Simulation summary

silver tin selenide (Ag₂Sn₃Se₄) (C2/m) by r²SCAN+rVV10 -> cell volume V 444.2 Å³, number of atoms in the cell 18